Computed values

formula	space group	case	functional	HSE06 generalized Kohn–Sham gap underlying the G₀W₀ calculation [eV]
Na4NbO5	P-1	start: HSE06	DFT (HSE06)	2.42